compound & space group & system & functional & result \\
\hline
Nb2 O13 Se4 & Pc & F$_{\mathrm{O}}$ & the study of a defect in HSE06 (with r2SCAN+rVV10's lattice and size correction) & defect's acceptor level by HSE06, above the valence-band top 2.73 eV; defect's deepest level by HSE06, from the nearer band edge 1.34 eV; dopant donor level below the conduction-band bottom, by HSE06 1.34 eV \\
WMoS4 & Pmma & S vacancy & the study of a defect in HSE06 (with r2SCAN+rVV10's lattice and size correction) & defect's acceptor level by HSE06, above the valence-band top 0.85 eV; defect's deepest level by HSE06, from the nearer band edge 0.63 eV \\